First-principles data

formula; symmetry; functional; result
HfTiTaPd; P4mm, No. 99; r2SCAN meta-GGA; "nearest-neighbour bond length d(Ti–Pd) 2.78 Å; nearest-neighbour bond length d(Ti–Ta) 2.81 Å; nearest-neighbour bond length d(Hf–Pd) 2.86 Å"
Rb4Dy3NpS8; R-3m, No. 166; r2SCAN+rVV10; "nearest-neighbour bond length d(Dy–S) 2.76 Å; nearest-neighbour bond length d(Np–S) 2.81 Å; nearest-neighbour bond length d(Rb–S) 3.27 Å"
VBrCl2; P-1; r2SCAN+U+rVV10; "nearest-neighbour bond length d(V–Cl) 2.35 Å; nearest-neighbour bond length d(V–Br) 2.50 Å"
KHgUCl6; P-31c, No. 163; r2SCAN+rVV10; "nearest-neighbour bond length d(U–Cl) 2.54 Å; nearest-neighbour bond length d(K–Cl) 3.20 Å; nearest-neighbour bond length d(Hg–Cl) 3.31 Å"